First-principles data

Crystal; Space group; Method; Remark; Result
brucite (H₂MgO₂); -; r2SCAN+rVV10; -; "unit cell volume (5 atoms) 39.22 Å³; volume per atom 7.844 Å³"
Al2PSb; R-3m; BEEF-vdW; -; "unit cell volume (hexagonal axes) 238.7 Å³; number of atoms in the cell 12"
SiPN₃; Amm2; DFT (PBE); -; "unit cell volume 110.5 Å³; number of formula units Z 2"
Ni₃Sb; Pm-3m; r2SCAN meta-GGA; -; "cell volume V 50.36 Å³; number of formula units Z 1"
chalcopyrite cadmium germanium arsenide; I-42d; r2SCAN0; -; "volume of the unit cell 396.6 Å³; number of atoms in the cell 16"
Ba₂SrCa₇Zn₂; I4mm; DFT (PBEsol); -; "conventional cell volume 910.9 Å³; number of formula units Z 2"
rock-salt calcium telluride; -; DFT-LDA; -; unit-cell volume (Z = 4) 241.4 Å³
NbMoV₂C₂; P4mm; vdW-DF3-opt1; -; "cell volume (Z = 1) 70.07 Å³; volume per atom 11.68 Å³"
TiBiFe₂O₆; R3; DFT (PBEsol); not the ground state; volume of the conventional unit cell (hexagonal axes, Z = 3) 345.9 Å³
Sr₂AlIrS₅; P2₁/c; r2SCAN meta-GGA; -; cell volume (36 atoms) 865.8 Å³
smithsonite (ZnCO3); R-3c; MACE-MPA-0 (a learned potential that was trained on PBE), at its own relaxed structure and not DFT's; -; cell volume V (hexagonal axes, 30 atoms) 296.1 Å³
YMnGe; P4/nmm; MACE-MPA-0 (machine-learned potential); -; unit cell volume (6 atoms) 116.7 Å³
WP (tungsten phosphide); P-6m2; DFT (PBEsol); -; "cell volume V (2 atoms) 28.51 Å³; volume per atom 14.26 Å³"
HfInS₂; R-3m; optB88-vdW; -; "cell volume (hexagonal axes, 12 atoms) 301.5 Å³; volume per atom 25.13 Å³"
Hf₂Ti₃Pt; R-3m; HSE06 hybrid DFT; -; volume of the conventional unit cell (hexagonal axes, Z = 3) 330.2 Å³
TiCo₃Al₂; P-3m1; EAM (force field); -; "unit cell volume 81.52 Å³; number of atoms in the cell 6"